Computed values

r²SCAN predicts that Ni6RuPt5 (P4/mmm) has a volume of the conventional unit cell (12 atoms) of 154.8 Å³.
r²SCAN gives Li3POSe3 (Cm, no. 8) a cell volume of 312.2 Å³ and a number of formula units Z of 2.